Computed values

r²SCAN predicts that C5Ti5V (C2/m, no. 12) has a DOS at EF of 0.37 per eV per atom.
r²SCAN predicts that AuPd3 (I4/mmm, no. 139) has an ε2 at 3 eV excluding the intraband (Drude) term of 9.9 and an ε2 at 5 eV excluding the intraband (Drude) term of 4.9.
r2SCAN+rVV10 predicts that C11H11ClFeSi (Cc) has a formation energy relative to the convex hull of 192 meV per atom, an atomization energy per atom of 4.91 eV atom⁻¹ and a mass per unit volume of 1.70 g cm⁻³.
r2SCAN+SOC gives Ti2WCu (P4/mmm) a D(E) averaged from about 0.2 eV below to about 0.2 eV above EF of 0.941 states/eV per atom and a Fermi-surface average of vF of 3.221 10⁵ m/s.
r2SCAN with HSE06 band edges gives Au2Pb on AlGaN2(0001) (remark: this method failed its lab check) an n-type SBH of 1.65 eV and a p-type SBH of 2.53 eV.
MS-B86bl predicts that neutral interstitial Si in As2NbSi2Zr (P4mm, no. 99) (24-atom cell) has a D(E) averaged from about 0.4 eV below to about 0.4 eV above EF of 0.314 states/eV per atom.
r2SCAN+rVV10 predicts that amorphous Hf0.59Zr0.41O1.021N0.653 (remark: a learned potential made the glass) has a dens. of 8.08 g cm⁻³.
vdW-DF-C09 gives ordered ZnS0.2Se0.6Te0.2 (R3m, no. 160) (remark: doubtful: it includes the strain energy of another functional's geometry) an enthalpy of formation of -0.4 eV atom⁻¹.
r²SCAN predicts that AlCu3Ti2 (P6_3/mmc, no. 194) has a mass per unit volume of 6.24 g cm⁻³, a formation energy with respect to competing phases of -3 meV per atom, an atomization energy per atom of 4.38 eV atom⁻¹ and a density of states at the Fermi level of 0.56 per eV per atom.
r²SCAN gives Ga6Hf2Mn (C2/m, no. 12) an enthalpy of formation of -0.3 eV atom⁻¹.
r²SCAN predicts that Cu3La2Rh (Pmm2, no. 25) has a bulk modulus of 80 GPa.
HSE06 gives a N–Al defect pair (N_{O}–Al_{Ge}) in rutile germanium dioxide (P4_2/mnm, no. 136) (remark: Al_Ge–N_O(+4) may not be converged; N_O(+5) can rearrange into a lower defect; N_O(+5) may not be converged; the host may rearrange around N_O(+5)) a pair binding energy for Fermi energy at the valence band edge (positive = bound) of 3.08 eV.
HSE06 gives BaPbSi2O6 (Cmcm) a calculated smallest valence-to-conduction band separation at the same k-point of 5.61 eV, a calculated band gap including spin-orbit coupling of 4.95 eV and a calculated direct gap Eg,dir with spin-orbit coupling included of 5.24 eV.
r²SCAN gives KY(CO3)2 (C2/c) a G-modulus of 26.7 GPa, a Young's modulus of elasticity of 69.9 GPa, a Poisson's ratio of 0.31, a mass per unit volume of 3.17 g cm⁻³, a bulk modulus B of 57.0 GPa and a Ranganathan–Ostoja-Starzewski anisotropy index of 4.1.
r2SCAN with HSE06 band edges predicts that antisite Bi on the Pt sublattice in bismuth platinate pyrochlore has a Franck–Condon relaxation energy on hole trapping by the -1 charge state of 0.26 eV, an avg. phonon energy (h⁺ capture at q = -1) of 42 meV and a lower limit of the Huang-Rhys parameter for hole capture at q = -1 of 6.1.
r²SCAN predicts that Mg3Pd6Pt (P2_1/m, no. 11) has a product of resistivity and electron mean free path along the least favourable axis of 24.8 ×10⁻¹⁶ Ω m².
r²SCAN gives AsPdRh (P4/nmm, no. 129) a unit-cell parameter a of 3.887 Å, a c-axis lattice parameter of 6.171 Å, a mass per unit volume of 10.13 g cm⁻³, a mean distance to the closest neighbouring atom of 2.413 Å, a shortest Pd–X distance (X in the first shell) of 2.397 Å and a first-shell Pd bond distance (max.) of 2.397 Å.
r²SCAN gives Ga2SnSr8 (C2/m, no. 12) a bulk modulus of 20 GPa.
r2SCAN+rVV10 with HSE06 band edges predicts that Zn-site Li in ordered ZnTe0.5Se0.5 (P-4m2, no. 115) (in the growth that favours it most) has a defect formation energy at the valence band maximum (q = 0) of 0.99 eV and a defect formation energy at the valence band maximum (q = -1) of 1.06 eV.
r²SCAN predicts that C2HfZr2 (Immm, no. 71) has a reflectance at a wavelength of 450 nm of 36 %, a reflectance at a wavelength of 550 nm of 41 %, a reflectance at a wavelength of 633 nm of 47 % and a reflectance at a wavelength of 650 nm of 47 %.
PBEsol gives h-zirconium ruthenium phosphide (+1% biaxial strain in the (11-20) plane, other dimensions held) a strain-induced change in total energy of 4.655 meV per atom and an average of the two in-plane principal stresses (tension taken as positive) of 4.987 GPa.
r²SCAN predicts that GaLa2P3Pd4 (P-4m2, no. 115) has a closest Pd–P contact distance of 2.40 Å, a closest Pd–Ga contact distance of 2.49 Å and a closest La–P contact distance of 3.21 Å.
r2SCAN with HSE06's edges gives ditantalum silicide (I4/mcm, no. 140) a r2SCAN electron SBH in contact with GaN(10−10) using band edges from HSE06 of 0.79 eV and a ΦBp on GaN(10−10) (r2SCAN, HSE06 band edges) of 2.41 eV.
r²SCAN gives Cs2TmLuO4 (P-3m1) (remark: 4f levels left out) a formation energy relative to the convex hull of 4 meV per atom and a mass per unit volume of 7.90 g cm⁻³.